DFT results

| Formula | Space group | Method | Ideal polarisation reversal field [MV/cm] |
|---|---|---|---|
| Li3LaAs2 | P-3m1 | a symmetry test for polarity (on r2SCAN+rVV10's structure) | 0.0 |